DFT results

ZrNi<sub>6</sub>Sn (No. 123) was studied in r2SCAN, where its color coordinate L* equals 82, its a* (CIELAB colour) equals 1, its CIELAB b* equals 11 and its CIE 1976 a,b chroma equals 11.
Li<sub>4</sub>AgGaAl<sub>2</sub> (No. 115) was studied in r2SCAN, where its color coordinate L* equals 68, its a* (CIELAB colour) equals 2, its CIELAB b* equals -12 and its CIE 1976 a,b chroma equals 12.
Cu<sub>4</sub>AuZn<sub>4</sub> (No. 139) was studied in r2SCAN, where its color coordinate L* equals 83, its a* (CIELAB colour) equals 11, its CIELAB b* equals 2 and its CIE 1976 a,b chroma equals 11.
HfTi<sub>2</sub>Ni<sub>2</sub> (No. 127) was studied in r2SCAN, where its color coordinate L* equals 79, its a* (CIELAB colour) equals 2, its CIELAB b* equals 3 and its CIE 1976 a,b chroma equals 3.
Ta<sub>4</sub>NiGe (No. 124) was studied in r2SCAN, where its color coordinate L* equals 79, its a* (CIELAB colour) equals -2, its CIELAB b* equals 2 and its CIE 1976 a,b chroma equals 2.
Rh<sub>5</sub>Sn (No. 12) was studied in r2SCAN, where its color coordinate L* equals 87, its a* (CIELAB colour) equals 1, its CIELAB b* equals 3 and its CIE 1976 a,b chroma equals 3.
CaY<sub>2</sub>In (No. 123) was studied in r2SCAN, where its color coordinate L* equals 75, its a* (CIELAB colour) equals 6, its CIELAB b* equals 5 and its CIE 1976 a,b chroma equals 8.
Within r2SCAN, MoRhIr2 (Ama2) is found to have a color coordinate L* of 84, an a* (CIELAB colour) of 0.00, a CIELAB b* of -2 and a CIE 1976 a,b chroma of 2.